Calculated properties

MS-B86bl predicts that cubic Ta2Co6B [No. 225] (FM) has a magnetic moment of 0.11 μ_B/atom.
r²SCAN predicts that cubic CeAg2In [No. 225] has a magnetic moment of 0.00 μ_B/atom.
r2SCAN+rVV10 gives monoclinic Rb2CrNp2S6 [No. 12] a magnetic moment of 0.91 μ_B/atom.
PBEsol+U predicts that La6GdSe8 [Fm-3m] has a magnetic moment of 0.49 μ_B/atom.